Calculated properties

compound	symmetry	theory	result	lab value
Co2PdSi2	P4/mbm	PBEsol+DMFT	Sommerfeld constant 8.555 mJ/(mol K²)	-
Ti6FeZn5	Immm	r2SCAN meta-GGA	E_hull 42 meV per atom; E_coh 3.56 eV per atom; total density of states (TDOS) at EF 0.55 per eV per atom; unrenormalised electronic heat capacity coefficient 15.5 mJ/(mol K²); crystal density 6.16 g cm⁻³	-
ZrCuGe	P4/nmm	r2SCAN meta-GGA	E_hull 0.0 meV per atom; E_coh 5.13 eV per atom; total density of states (TDOS) at EF 0.36 per eV per atom; unrenormalised electronic heat capacity coefficient 2.58 mJ/(mol K²); crystal density 7.73 g cm⁻³	-
Ti8Ta	I4/mmm	r2SCAN meta-GGA	E_hull 101 meV per atom; E_coh 4.95 eV per atom; total density of states (TDOS) at EF 1.47 per eV per atom; unrenormalised electronic heat capacity coefficient 31.23 mJ/(mol K²); crystal density 5.97 g cm⁻³; heat of formation with spin-orbit effects included 0.097 eV per atom	-
CrAsSe	P213	r2SCAN meta-GGA	heat capacity at 50 K and constant volume 15.6 J/(mol K); heat capacity at 100 K and constant volume 42.3 J/(mol K); heat capacity at 200 K and constant volume 63.6 J/(mol K); heat capacity at 298 K and constant volume 69.3 J/(mol K); heat capacity at 600 K and constant volume 73.5 J/(mol K); heat capacity at 1000 K and constant volume 74.4 J/(mol K)	-
Heusler Ni2ZrGa	-	r2SCAN with the coupling to phonons	Sommerfeld constant γ from r2SCAN 20.64 mJ/(mol K²)	Sommerfeld coefficient 17.32 mJ/(mol K²) (Heusler)
MnP2O7	P-1	r2SCAN+U	heat capacity at 50 K and constant volume 15 J/(mol K); heat capacity at 100 K and constant volume 49 J/(mol K); heat capacity at 200 K and constant volume 111 J/(mol K); heat capacity at 298 K and constant volume 152 J/(mol K); heat capacity at 600 K and constant volume 211 J/(mol K); heat capacity at 1000 K and constant volume 234 J/(mol K)	-
MoRh2Al	P4/mmm	PET-OMAD-S (machine-learned potential)	frequency of the lowest Γ-point optical mode (negative values denote imaginary frequencies) 140.5 cm⁻¹; mean linear thermal expansivity at 300 K 9.038 ppm/°C; overall Grueneisen parameter (T = 300 K) 2.266; heat capacity at constant pressure (300 K) 92.96 J/(mol K); entropy S at T = 298.15 K 114.16 J/(mol K)	-